Computed values

1. tetragonal CrMnAs (#129), (100) facet, CrMnAs-terminated, with CrMnAs beneath: DFT-r2SCAN out-of-plane displacement of outer chromium atoms (positive away from the slab centre) -0.03 Å, out-of-plane displacement of outer manganese atoms (positive away from the slab centre) -0.34 Å, out-of-plane displacement of outer arsenic atoms (positive away from the slab centre) 0.10 Å
2. monoclinic CoV2S4 (#12), (20-1) facet, S-terminated, with VS beneath: DFT-r2SCAN out-of-plane displacement of outer sulfur atoms (positive away from the slab centre) 0.07 Å
3. La2AgP2O (C2/m), (20-1) surface, ending in La over P: DFT-r2SCAN out-of-plane displacement of outer lanthanum atoms (positive away from the slab centre) -0.09 Å
4. tetragonal Y3Co4B4N3 (#139), (101) facet, terminated by a half-occupied layer of Y, with Co, B, N and Y beneath: DFT-r2SCAN out-of-plane displacement of outer yttrium atoms (positive away from the slab centre) -0.17 Å
5. MgTi5O10 (P21/m), (001) surface, ending in 2 O over MgO: DFT-r2SCAN out-of-plane displacement of outer oxygen atoms (positive away from the slab centre) -0.09 Å
6. monoclinic Ba2Bi2O5 (#14), (100) facet, terminated by a half-occupied layer of O, with Bi beneath: DFT-r2SCAN out-of-plane displacement of outer oxygen atoms (positive away from the slab centre) -0.43 Å
7. KBrO4 (Pnma), (100) surface, ending in O over K: DFT-r2SCAN out-of-plane displacement of outer oxygen atoms (positive away from the slab centre) 0.10 Å
8. D019 Mg3Sn, (10-11) facet, MgSn-terminated, with 2 Mg beneath: DFT-r2SCAN out-of-plane displacement of outer tin atoms (positive away from the slab centre) -0.18 Å, out-of-plane displacement of outer magnesium atoms (positive away from the slab centre) -0.10 Å
9. tetragonal ScPd5S (#123), (001) facet, terminated by a half-occupied layer of S, with 2 Pd beneath: DFT-r2SCAN out-of-plane displacement of outer sulfur atoms (positive away from the slab centre) -0.32 Å
10. Sc3NiSi3 (C2/m), (010) surface, ending in Sc3NiSi3 over Sc3NiSi3: DFT-r2SCAN out-of-plane displacement of outer scandium atoms (positive away from the slab centre) -0.05 Å, out-of-plane displacement of outer nickel atoms (positive away from the slab centre) -0.21 Å
11. anti-PbO-type cobalt(II) selenide, (001) facet, Se-terminated, with 2 Co beneath: r2SCAN+rVV10 out-of-plane displacement of outer selenium atoms (positive away from the slab centre) 0.01 Å
12. orthorhombic Ba5Nb2O10 (#36), (110) facet, terminated by a half-occupied layer of Ba4O2, with O beneath: DFT-r2SCAN out-of-plane displacement of outer oxygen atoms (positive away from the slab centre) -0.05 Å